r2SCAN with HSE06 band edges gives selenium-site arsenic in ullmannite-type BiIrSe (at the allowed chemical potentials that minimize its formation energy) an E_form at the VBM (q = 0) of 1.12 eV and an E_form at the VBM (q = -1) of 1.13 eV.

r2SCAN with HSE06 band edges gives O vacancy in Bi4V2O11 (P-1) (site 2i at 0.44 0.81 0.14, in the growth that favours it most) (remark: further charges may be stable) an E_form at the VBM (q = +2) of -3.61 eV and an E_form at the VBM (q = +1) of -1.39 eV.

r2SCAN with HSE06 band edges gives Mg on La's site in LaAlO3 (Cmcm) (site 8e at 0.33 0 0, in the growth that favours it most) an E_form at the VBM (q = +2) of 2.85 eV, an E_form at the VBM (q = 0) of 3.29 eV and an E_form at the VBM (q = -1) of 4.82 eV.

r2SCAN with HSE06 band edges gives phosphorus-site nitrogen in IrP2 (P2_1/c, No. 14) (Wyckoff site 4e at 0.17, 0.12, 0.81, growth conditions giving the lowest defect formation energy) an E_form at the VBM (q = 0) of 2.48 eV, an E_form at the VBM (q = -1) of 3.77 eV and an E_form at the VBM (q = -2) of 5.14 eV.

r2SCAN+rVV10 with HSE06 band edges predicts that sulfur-site nitrogen in SnS2 (R-3m, No. 166) (Wyckoff 6c, x = 0, y = 0, z = 0.14, in the chemical potential limit that most favors the defect) has an E_form at the VBM (q = +2) of 2.21 eV, an E_form at the VBM (q = +1) of 2.48 eV, an E_form at the VBM (q = 0) of 3.20 eV and an E_form at the VBM (q = -1) of 4.54 eV.

r2SCAN with HSE06 band edges predicts that interstitial Ge in Hf3GeO8 (P-43m) (in the growth that favours it most) has an E_form at the VBM (q = -2) of 16.02 eV.

r2SCAN with HSE06 band edges gives F on O's site in ThOSe (P4/nmm) (in the growth that favours it most) (remark: Its formation energy is below zero at every Fermi level, so either the crystal takes up this defect in bulk, or a competing phase that would limit it isn't listed) an E_form at the VBM (q = +1) of -1.86 eV and an E_form at the VBM (q = 0) of -0.27 eV.

r2SCAN with HSE06 band edges gives zinc-site aluminum in ordered Mg0.25Zn0.75O (Cm, No. 8) (2a (0.75, 0, 0.41), allowed μ_i giving the lowest defect ΔH_f) (remark: further charges may be stable) an E_form at the VBM (q = +1) of -2.52 eV and an E_form at the VBM (q = 0) of 0.51 eV.

r2SCAN with HSE06 band edges gives Br on As's site in zinc-blende GaAs (F-43m) (in the growth that favours it most) (remark: further charges may be stable) an E_form at the VBM (q = +2) of 0.37 eV, an E_form at the VBM (q = +1) of 1.60 eV and an E_form at the VBM (q = -2) of 5.78 eV.

r2SCAN with HSE06 band edges predicts that beryllium-site lithium in K2Na4Be2O5 (P4_2/mnm, No. 136) (at the allowed chemical potentials that minimize its formation energy) (remark: further charges may be stable) has an E_form at the VBM (q = +1) of 1.29 eV, an E_form at the VBM (q = 0) of 0.44 eV and an E_form at the VBM (q = -1) of 2.27 eV.

r2SCAN with HSE06 band edges gives silicon-site arsenic in spurrite (Ca5Si2O8(CO3)) (Wyckoff site 4e at 0.1, 0.25, 0.03, growth conditions giving the lowest defect formation energy) (remark: further charges may be stable) an E_form at the VBM (q = +1) of -2.88 eV.

r2SCAN with HSE06 band edges gives interstitial Ge in MgGeN2 (I-42d) (in equilibrium with the phases into which the crystal would decompose) (remark: further charges may be stable) an E_form at the VBM (q = +2) of 2.33 eV, an E_form at the VBM (q = +1) of 5.02 eV and an E_form at the VBM (q = 0) of 8.34 eV.